Computed values

compound & space group & theory & result \\
\hline
NiInO3 & Pnma & r²SCAN & unit cell volume 201.0 Å³; number of atoms in the cell 20; volume per atom 10.05 Å³ \\
SrPbHfTiO6 & Pmmm & SevenNet-l3i5 (machine-learned potential) & unit-cell volume (Z = 1) 133.4 Å³; volume per atom 13.34 Å³ \\
TlTaSe3 & Pnma & r²SCAN & unit cell volume 533.2 Å³; number of formula units Z 4 \\
ordered PbS0.5Se0.5 & I-42d & DFT-LDA & cell volume (16 atoms) 562.1 Å³; volume per atom 35.13 Å³ \\
In3P2SBr & Pmn2_1 & r2SCAN+rVV10 & cell volume V 384.2 Å³; number of atoms in the cell 14 \\
MoWPd2Pt2 & Pmm2 & PET-OMat-S (machine-learned potential) & unit cell volume 183.1 Å³; number of formula units Z 2 \\
AuZrAsO5 & C2/c & GGA-PBEsol & cell volume V (Z = 4) 471.2 Å³ \\
InAl2P3 & P3m1 & PET-MAD-S 1.6 (machine-learned potential) & unit cell volume (6 atoms) 133.1 Å³; volume per atom 22.19 Å³ \\
PdPt2Ni & Pmmm & PET-OMat-S (machine-learned potential) & conventional cell volume 57.66 Å³; number of atoms in the cell 4 \\
Rb2Ge2Cl3Br3 & P-4m2 & GGA-PBEsol & volume of the conventional unit cell 299.8 Å³; number of formula units Z 1 \\
Ni5Cu3 & R-3m & EAM (force field) & volume of the unit cell (hexagonal axes) 269.3 Å³; number of atoms in the cell 24 \\
ThBi2 & P4/nmm & PET-OMat-S (machine-learned potential) & unit cell volume (6 atoms) 195.3 Å³ \\
HgBe3S3Se & P3m1 & WC & unit cell volume 138.1 Å³; number of formula units Z 1 \\
Ba3MgTe4 & P21/m & r2SCAN+rVV10 & volume of the unit cell (16 atoms) 618.2 Å³ \\
Fr2CsK3Br6 & C2/m & GGA-PBEsol & unit cell volume 992.8 Å³; number of atoms in the cell 24; volume per atom 41.37 Å³ \\
Ge3MoN4 & Pnc2 & r²SCAN & unit cell volume (64 atoms) 837.1 Å³ \\
Cs2KAlCl6 & Fm-3m & r²SCAN & unit cell volume (Z = 4) 1206 Å³; volume per atom 30.15 Å³ \\
GaBr2I & P6_3/mmc & GGA-PBEsol & conventional cell volume (Z = 2) 309.4 Å³; volume per atom 38.68 Å³ \\
TiGe2O6 & C2 & MACE-MPA-0 (machine-learned potential) & unit cell volume (Z = 2) 294.0 Å³; volume per atom 16.33 Å³ \\
CaSrSi & Pnma & PET-OMat-S+D3(BJ) (machine-learned potential) & volume of the unit cell 347.2 Å³; number of formula units Z 4; volume per atom 28.93 Å³ \\
Cu2Ag2SO & Cmm2 & BLYP & volume of the unit cell 246.8 Å³; number of formula units Z 2; volume per atom 20.56 Å³ \\
ilmenite CdTiO3 & R-3 & PET-OMAD-S (machine-learned potential) & unit cell volume (hexagonal axes) 351.8 Å³; number of formula units Z 6 \\
YPtAu2 & P4/mmm & LAK & unit cell volume (Z = 1) 81.35 Å³ \\
Pb3Si & P3m1 & GGA-PBEsol & unit cell volume 279.5 Å³; number of atoms in the cell 8 \\
NaCl-type YBi & - & r2SCAN+rVV10 & unit cell volume (Z = 4) 249.2 Å³ \\
Tl2BaHgF6 & R3 & GGA-PBEsol & volume of the unit cell (hexagonal axes) 629.4 Å³; number of atoms in the cell 30; volume per atom 20.98 Å³ \\
Ti2Co2GeSi & P-6 & GGA-PBEsol & cell volume V 232.5 Å³; number of formula units Z 3; volume per atom 12.91 Å³ \\
Ca3SiGe5 & R3 & PBE+D3(BJ) & volume of the conventional unit cell (hexagonal axes) 614.2 Å³; number of atoms in the cell 27 \\
Heusler Co2FeSi & - & rev-vdW-DF2 & unit cell volume 175.0 Å³; number of formula units Z 4 \\
MgSnSb2 & I-42d & DFT-LDA & unit cell volume (Z = 4) 530.7 Å³ \\
Hf2As & P4/nmm & MS-B86bl & cell volume V 113.3 Å³; number of formula units Z 2 \\
ordered CdSiAs1.5P0.5 & C2 & r2SCAN+rVV10 & volume of the conventional unit cell 367.5 Å³; number of atoms in the cell 16 \\